Crystal & Symmetry & Method & Remark & Result \\
\hline
CuIn3Sb2Te2 & P-4m2 & TASK & - & calculated band gap 0.45 eV \\
ScMg$_3$B$_8$ & P6/mmm & DFT-r2SCAN & - & shear modulus G 137 GPa; E 321 GPa \\
ScHfSn4 & Amm2 & DFT-r2SCAN & - & bulk modulus K 80 GPa \\
Ba2Pd3CuSn4 & P-4m2 & DFT-r2SCAN & - & imaginary part of the interband dielectric function at 0.5 eV 67; imaginary part of the interband dielectric function at 0.75 eV 39; imaginary part of the interband dielectric function at 1 eV 26; imaginary part of the interband dielectric function at 1.25 eV 24; imaginary part of the interband dielectric function at 1.5 eV 22; imaginary part of the interband dielectric function at 2 eV 11 \\
MoPd$_6$Pt$_2$ & C2/m & DFT-r2SCAN & - & Fermi-level DOS including spin-orbit effects 0.77 per eV per atom \\
LiSrB$_3$S$_6$ & Cc & DFT-r2SCAN & signs depend on the cell's orientation & piezoelectric coefficient d$_{11}$ 3.5 pC/N; piezoelectric coefficient d$_{12}$ -5.5 pC/N; piezoelectric coefficient d$_{13}$ 0.9 pC/N; piezoelectric coefficient d$_{15}$ -2.9 pC/N; piezoelectric coefficient d$_{24}$ 5.7 pC/N; piezoelectric coefficient d$_{26}$ -8.6 pC/N \\
L12 ZrRh$_3$ & - & DFT-PBEsol & without LO-TO splitting & highest-frequency Γ mode without LO–TO splitting 216 cm^-1 \\
HoTeH & P$\bar{6}$m2 & DFT-r2SCAN & not the ground state & average DOS within approximately ±0.2 eV of the Fermi level 1.768 states/eV per atom; mean Fermi velocity ⟨v$_F$⟩ 0.672 10⁵ m/s; spin polarization near E$_F$ -87.59 %; maximum site-projected spin moment 3.743 μB \\